r2SCAN+rVV10 gives LiTaO3 (11-20)/MgS (100) a work of separation W_sep of 0.77 J/m², a smallest cross-interface atomic separation of 2.00 Å and an interface dipole barrier of -0.63 eV.